## PdBr2 in C2/c, No. 15
r²SCAN+rVV10 results
vibrational entropy (50 K): 24.6 J/(mol K)
vibrational entropy (100 K): 54.6 J/(mol K)
vibrational entropy (200 K): 97.5 J/(mol K)
vibrational entropy (298 K): 125.4 J/(mol K)
vibrational entropy (600 K): 176.4 J/(mol K)
vibrational entropy (1000 K): 214.2 J/(mol K)
experimental value: PdBr2 (P21/c): standard entropy = 125 J/(mol K) (298 K, transpiration)

## inverse spinel MgIn2O4 in Imma, No. 74
DFT-r2SCAN results
vibrational entropy (50 K): 7.7 J/(mol K)
vibrational entropy (100 K): 30.8 J/(mol K)
vibrational entropy (200 K): 86.1 J/(mol K)
vibrational entropy (298 K): 135.1 J/(mol K)
vibrational entropy (600 K): 240.8 J/(mol K)
vibrational entropy (1000 K): 326.2 J/(mol K)

## W3O8 in Pbam, No. 55
r²SCAN+U results
vibrational entropy (50 K): 12 J/(mol K)
vibrational entropy (100 K): 46 J/(mol K)
vibrational entropy (200 K): 126 J/(mol K)
vibrational entropy (298 K): 199 J/(mol K)
vibrational entropy (600 K): 360 J/(mol K)
vibrational entropy (1000 K): 493 J/(mol K)

## stannite Ag2ZnSnS4
DFT-r2SCAN results
vibrational entropy (50 K): 56.0 J/(mol K)
vibrational entropy (100 K): 121.6 J/(mol K)
vibrational entropy (200 K): 223.2 J/(mol K)
vibrational entropy (298 K): 294.4 J/(mol K)
vibrational entropy (600 K): 427.2 J/(mol K)
vibrational entropy (1000 K): 528.0 J/(mol K)

## Sr5V3O12F in P63/m
DFT-r2SCAN results
vibrational entropy (50 K): 46 J/(mol K)
vibrational entropy (100 K): 153 J/(mol K)
vibrational entropy (200 K): 349 J/(mol K)
vibrational entropy (298 K): 498 J/(mol K)
vibrational entropy (600 K): 813 J/(mol K)
vibrational entropy (1000 K): 1067 J/(mol K)

## B2 YIr
DFT-r2SCAN results
vibrational entropy (50 K): 9.4 J/(mol K)
vibrational entropy (100 K): 29.6 J/(mol K)
vibrational entropy (200 K): 59.0 J/(mol K)
vibrational entropy (298 K): 77.8 J/(mol K)
vibrational entropy (600 K): 112.0 J/(mol K)
vibrational entropy (1000 K): 137.4 J/(mol K)

## TlRe3Se4Cl2 in P-1, No. 2
r²SCAN+rVV10 results
vibrational entropy (50 K): 56 J/(mol K)
vibrational entropy (100 K): 133 J/(mol K)
vibrational entropy (200 K): 263 J/(mol K)
vibrational entropy (298 K): 353 J/(mol K)
vibrational entropy (600 K): 521 J/(mol K)
vibrational entropy (1000 K): 647 J/(mol K)

## Mg5CoO6 in C2/m
r²SCAN+U results
vibrational entropy (50 K): 2 J/(mol K)
vibrational entropy (100 K): 20 J/(mol K)
vibrational entropy (200 K): 96 J/(mol K)
vibrational entropy (298 K): 175 J/(mol K)
vibrational entropy (600 K): 354 J/(mol K)
vibrational entropy (1000 K): 499 J/(mol K)

## SrCa4Te5 in I4/mmm, No. 139
r²SCAN+rVV10 results
vibrational entropy (50 K): 60 J/(mol K)
vibrational entropy (100 K): 167 J/(mol K)
vibrational entropy (200 K): 317 J/(mol K)
vibrational entropy (298 K): 412 J/(mol K)
vibrational entropy (600 K): 584 J/(mol K)
vibrational entropy (1000 K): 711 J/(mol K)

## Sr2Zr7O16 in R-3, No. 148
DFT-r2SCAN results
vibrational entropy (50 K): 20 J/(mol K)
vibrational entropy (100 K): 98 J/(mol K)
vibrational entropy (200 K): 295 J/(mol K)
vibrational entropy (298 K): 468 J/(mol K)
vibrational entropy (600 K): 845 J/(mol K)
vibrational entropy (1000 K): 1150 J/(mol K)

## KHo(CO3)2 in C2/c
DFT-r2SCAN results
vibrational entropy (50 K): 19 J/(mol K)
vibrational entropy (100 K): 64 J/(mol K)
vibrational entropy (200 K): 143 J/(mol K)
vibrational entropy (298 K): 202 J/(mol K)
vibrational entropy (600 K): 332 J/(mol K)
vibrational entropy (1000 K): 444 J/(mol K)

## Bi2FeSnO6 in P21/c
r²SCAN+U results
vibrational entropy (50 K): 27 J/(mol K)
vibrational entropy (100 K): 78 J/(mol K)
vibrational entropy (200 K): 175 J/(mol K)
vibrational entropy (298 K): 252 J/(mol K)
vibrational entropy (600 K): 410 J/(mol K)
vibrational entropy (1000 K): 534 J/(mol K)